Computed values

DFT-r2SCAN gives amorphous Fe57B25P18 (remark: a learned potential made the glass; this method failed its lab check) a vibrational contribution to the thermal conductivity at 300 K of 0.75 W/mK. DFT-r2SCAN predicts that amorphous Ni80Si2B18 (remark: a learned potential made the glass; this method failed its lab check) has a vibrational contribution to the thermal conductivity at 300 K of 1 W/mK. DFT-r2SCAN predicts that amorphous Co77Ti10B13 (remark: a learned potential made the glass; this method failed its lab check) has a vibrational contribution to the thermal conductivity at 300 K of 0.93 W/mK.